In$_2$GeS$_4$ in Pnma, germanium-on-indium antisite defect, 4c lattice site at (0.12, 0.25, 0.64) in reduced coordinates by HSE06 => trap level E$_t$ − E$_v$ (+/−) 0.85 eV, trap depth E$_c$ − E$_t$ (+/−) 0.45 eV
ilmenite-type lithium niobate in R-3, vacancy on the oxygen sublattice by HSE06 (remark: further charges may be stable) => trap level E$_t$ − E$_v$ (2+/0) 3.99 eV, trap depth E$_c$ − E$_t$ (2+/0) 1.51 eV, trap level E$_t$ − E$_v$ (0/−) 4.72 eV, trap depth E$_c$ − E$_t$ (0/−) 0.77 eV, trap level E$_t$ − E$_v$ (−/2−) 4.79 eV, trap depth E$_c$ − E$_t$ (−/2−) 0.71 eV